Computed values

Formula  Space group  System  Functional  Remark  Result
monoclinic As2SeS2  P2_1/c  holes  HSE06 + spin-orbit coupling  -  S at carrier concentration 1e+18 cm⁻³ and T = 300 K 568 uV/K; S at carrier concentration 1e+19 cm⁻³ and T = 300 K 371 uV/K; S at carrier concentration 1e+20 cm⁻³ and T = 300 K 185 uV/K; S at carrier concentration 1e+21 cm⁻³ and T = 300 K 55 uV/K
triclinic ZnIn2Te2S2  P1  electrons  HSE06 + spin-orbit coupling  -  S at carrier concentration 1e+18 cm⁻³ and T = 300 K -277 uV/K; S at carrier concentration 1e+19 cm⁻³ and T = 300 K -105 uV/K; S at carrier concentration 1e+20 cm⁻³ and T = 300 K -37 uV/K
marcasite FeS2  Pnnm  holes  HSE06 + spin-orbit coupling  -  S at carrier concentration 1e+18 cm⁻³ and T = 300 K 498 uV/K; S at carrier concentration 1e+19 cm⁻³ and T = 300 K 303 uV/K; S at carrier concentration 1e+20 cm⁻³ and T = 300 K 128 uV/K; S at carrier concentration 1e+21 cm⁻³ and T = 300 K 38 uV/K
monoclinic BaSi(PO4)2  C2/m  electrons  HSE06 + spin-orbit coupling  -  S at carrier concentration 1e+18 cm⁻³ and T = 300 K -410 uV/K; S at carrier concentration 1e+19 cm⁻³ and T = 300 K -218 uV/K; S at carrier concentration 1e+20 cm⁻³ and T = 300 K -71 uV/K
Li8Pb3  R-3m  holes  HSE06 + spin-orbit coupling  -  S at carrier concentration 1e+18 cm⁻³ and T = 300 K 1 uV/K; S at carrier concentration 1e+19 cm⁻³ and T = 300 K 1 uV/K; S at carrier concentration 1e+20 cm⁻³ and T = 300 K 1 uV/K
Cu2InAlSe4  I-42m  holes  HSE06 + spin-orbit coupling  -  S at carrier concentration 1e+18 cm⁻³ and T = 300 K 511 uV/K; S at carrier concentration 1e+19 cm⁻³ and T = 300 K 320 uV/K; S at carrier concentration 1e+20 cm⁻³ and T = 300 K 155 uV/K; S at carrier concentration 1e+21 cm⁻³ and T = 300 K 61 uV/K
21R-SiC  R3m  holes  HSE06 + spin-orbit coupling  -  S at carrier concentration 1e+18 cm⁻³ and T = 300 K 601 uV/K; S at carrier concentration 1e+19 cm⁻³ and T = 300 K 403 uV/K; S at carrier concentration 1e+20 cm⁻³ and T = 300 K 211 uV/K; S at carrier concentration 1e+21 cm⁻³ and T = 300 K 60 uV/K
Al5P3S3  Pmm2  electrons  r²SCAN + spin-orbit coupling  -  S at carrier concentration 1e+18 cm⁻³ and T = 300 K -446 uV/K; S at carrier concentration 1e+19 cm⁻³ and T = 300 K -255 uV/K; S at carrier concentration 1e+20 cm⁻³ and T = 300 K -106 uV/K; S at carrier concentration 1e+21 cm⁻³ and T = 300 K -30 uV/K
Sr2TiO3F2  P4/nmm  holes  HSE06 + spin-orbit coupling  -  S at carrier concentration 1e+18 cm⁻³ and T = 300 K 591 uV/K; S at carrier concentration 1e+19 cm⁻³ and T = 300 K 392 uV/K; S at carrier concentration 1e+20 cm⁻³ and T = 300 K 195 uV/K; S at carrier concentration 1e+21 cm⁻³ and T = 300 K 36 uV/K
monoclinic AuGeP  C2  electrons  r²SCAN + spin-orbit coupling  The undoped crystal's own electrons and holes change the coefficient by 10 μV/K or more up to 10¹⁸ per cm³ at 600 K and up to 10¹⁹ at 900 K, and the second set's often at heavier doping and lower temperature too. Those values, of which some even have their sign reversed, hang on the gap, and on giving electrons and holes the same relaxation time. r2SCAN usually makes a gap too narrow. HSE06 gives these bands a gap of 0.57 eV  S at carrier concentration 1e+18 cm⁻³ and T = 300 K -364 uV/K; S at carrier concentration 1e+19 cm⁻³ and T = 300 K -189 uV/K; S at carrier concentration 1e+20 cm⁻³ and T = 300 K -86 uV/K; S at carrier concentration 1e+21 cm⁻³ and T = 300 K -55 uV/K
orthorhombic CsZn2HP2O8  Cmce  holes  r²SCAN + spin-orbit coupling  The holes are so heavy that they may hop rather than move in bands, which the calculation assumes  S at carrier concentration 1e+18 cm⁻³ and T = 300 K 729 uV/K; S at carrier concentration 1e+19 cm⁻³ and T = 300 K 531 uV/K; S at carrier concentration 1e+20 cm⁻³ and T = 300 K 335 uV/K; S at carrier concentration 1e+21 cm⁻³ and T = 300 K 155 uV/K
beta-PrZnPO  R-3m  electrons  HSE  -  S at carrier concentration 1e+18 cm⁻³ and T = 300 K -557 uV/K; S at carrier concentration 1e+19 cm⁻³ and T = 300 K -361 uV/K; S at carrier concentration 1e+20 cm⁻³ and T = 300 K -187 uV/K; S at carrier concentration 1e+21 cm⁻³ and T = 300 K -60 uV/K
IrSbSe  Pca21  holes  r²SCAN + spin-orbit coupling  The undoped crystal's own electrons and holes change the coefficient by 10 μV/K or more up to 10¹⁸ per cm³ at 900 K, and the second set's often at heavier doping and lower temperature too. Those values hang on the gap, and on giving electrons and holes the same relaxation time. r2SCAN usually makes a gap too narrow. HSE06 gives these bands a gap of 1.55 eV  S at carrier concentration 1e+18 cm⁻³ and T = 300 K 619 uV/K; S at carrier concentration 1e+19 cm⁻³ and T = 300 K 422 uV/K; S at carrier concentration 1e+20 cm⁻³ and T = 300 K 237 uV/K; S at carrier concentration 1e+21 cm⁻³ and T = 300 K 88 uV/K
triclinic Zr2ON2  P1  electrons  r²SCAN + spin-orbit coupling  -  S at carrier concentration 1e+18 cm⁻³ and T = 300 K -448 uV/K; S at carrier concentration 1e+19 cm⁻³ and T = 300 K -254 uV/K; S at carrier concentration 1e+20 cm⁻³ and T = 300 K -92 uV/K; S at carrier concentration 1e+21 cm⁻³ and T = 300 K -20 uV/K
monoclinic TeSeO4  Cc  holes  HSE06 + spin-orbit coupling  -  S at carrier concentration 1e+18 cm⁻³ and T = 300 K 676 uV/K; S at carrier concentration 1e+19 cm⁻³ and T = 300 K 478 uV/K; S at carrier concentration 1e+20 cm⁻³ and T = 300 K 284 uV/K; S at carrier concentration 1e+21 cm⁻³ and T = 300 K 110 uV/K
orthorhombic BaCl2·H2O  Pnma  electrons  r²SCAN + spin-orbit coupling  -  S at carrier concentration 1e+18 cm⁻³ and T = 300 K -396 uV/K; S at carrier concentration 1e+19 cm⁻³ and T = 300 K -210 uV/K; S at carrier concentration 1e+20 cm⁻³ and T = 300 K -91 uV/K; S at carrier concentration 1e+21 cm⁻³ and T = 300 K -26 uV/K
orthorhombic Li2MgBr4  Cmmm  holes  r²SCAN + spin-orbit coupling  -  S at carrier concentration 1e+18 cm⁻³ and T = 300 K 655 uV/K; S at carrier concentration 1e+19 cm⁻³ and T = 300 K 457 uV/K; S at carrier concentration 1e+20 cm⁻³ and T = 300 K 265 uV/K; S at carrier concentration 1e+21 cm⁻³ and T = 300 K 102 uV/K
monoclinic CdAl4O7  C2/c  holes  HSE06 + spin-orbit coupling  -  S at carrier concentration 1e+18 cm⁻³ and T = 300 K 688 uV/K; S at carrier concentration 1e+19 cm⁻³ and T = 300 K 489 uV/K; S at carrier concentration 1e+20 cm⁻³ and T = 300 K 290 uV/K; S at carrier concentration 1e+21 cm⁻³ and T = 300 K 78 uV/K
rhombohedral La3SnO6  R-3  electrons  r²SCAN + spin-orbit coupling  -  S at carrier concentration 1e+18 cm⁻³ and T = 300 K -704 uV/K; S at carrier concentration 1e+19 cm⁻³ and T = 300 K -506 uV/K; S at carrier concentration 1e+20 cm⁻³ and T = 300 K -307 uV/K; S at carrier concentration 1e+21 cm⁻³ and T = 300 K -99 uV/K
huntite-type yttrium gallium borate  R32  holes  HSE06 + spin-orbit coupling  -  S at carrier concentration 1e+18 cm⁻³ and T = 300 K 755 uV/K; S at carrier concentration 1e+19 cm⁻³ and T = 300 K 557 uV/K; S at carrier concentration 1e+20 cm⁻³ and T = 300 K 358 uV/K; S at carrier concentration 1e+21 cm⁻³ and T = 300 K 156 uV/K
cubic (NH4)2NaInF6  Fm-3m  holes  r²SCAN + spin-orbit coupling  The holes are so heavy that they may hop rather than move in bands, which the calculation assumes  S at carrier concentration 1e+18 cm⁻³ and T = 300 K 885 uV/K; S at carrier concentration 1e+19 cm⁻³ and T = 300 K 687 uV/K; S at carrier concentration 1e+20 cm⁻³ and T = 300 K 488 uV/K; S at carrier concentration 1e+21 cm⁻³ and T = 300 K 290 uV/K
rhombohedral Ba6SrZr(BO3)6  R-3  holes  r²SCAN + spin-orbit coupling  The holes are so heavy that they may hop rather than move in bands, which the calculation assumes  S at carrier concentration 1e+18 cm⁻³ and T = 300 K 758 uV/K; S at carrier concentration 1e+19 cm⁻³ and T = 300 K 560 uV/K; S at carrier concentration 1e+20 cm⁻³ and T = 300 K 360 uV/K; S at carrier concentration 1e+21 cm⁻³ and T = 300 K 155 uV/K
tetragonal Cs3GeF7  P4/mbm  holes  HSE06 + spin-orbit coupling  -  S at carrier concentration 1e+18 cm⁻³ and T = 300 K 796 uV/K; S at carrier concentration 1e+19 cm⁻³ and T = 300 K 597 uV/K; S at carrier concentration 1e+20 cm⁻³ and T = 300 K 399 uV/K; S at carrier concentration 1e+21 cm⁻³ and T = 300 K 196 uV/K
Cs5Nb2S4Cl9  Immm  holes  r²SCAN + spin-orbit coupling  -  S at carrier concentration 1e+18 cm⁻³ and T = 300 K 666 uV/K; S at carrier concentration 1e+19 cm⁻³ and T = 300 K 467 uV/K; S at carrier concentration 1e+20 cm⁻³ and T = 300 K 266 uV/K; S at carrier concentration 1e+21 cm⁻³ and T = 300 K 47 uV/K